DFT results

Formula, Symmetry, Method, Result
Mg5Pt3, C2/m, r²SCAN, volume of the conventional unit cell (Z = 4) 561.6 Å³; volume per atom 17.55 Å³
Mg2Sc6O, #225, r²SCAN, volume of the conventional unit cell (36 atoms) 752.7 Å³
CoMo2, Fmmm, MACE-MPA-0 (machine-learned potential), volume of the conventional unit cell 167.1 Å³; number of atoms in the cell 12
Tl4Ta2S11, #2, LAK, volume of the conventional unit cell 962.2 Å³; number of atoms in the cell 34